Computed values

Crystal & Space group & Theory & C_V,m at 50 K [J/(mol K)] & C_V,m at 100 K [J/(mol K)] & C_V,m at 200 K [J/(mol K)] & C_V,m at 298 K [J/(mol K)] & C_V,m at 600 K [J/(mol K)] & C_V,m at 1000 K [J/(mol K)] \\
\hline
Bi2K8Se & Immm, orthorhombic & r2SCAN+rVV10 & 172 & 239 & 265 & 270 & 273 & 274 \\
SrPdP & P63/mmc & r2SCAN meta-GGA & 27.9 & 51.3 & 66.6 & 70.8 & 73.8 & 74.4 \\
monoclinic MnSb2S4 & - & r2SCAN+rVV10 & 53.2 & 107.8 & 150.5 & 163.1 & 171.5 & 173.6 \\
NiGa2GeO6 & C2/c & r2SCAN+U & 17 & 63 & 137 & 181 & 227 & 241 \\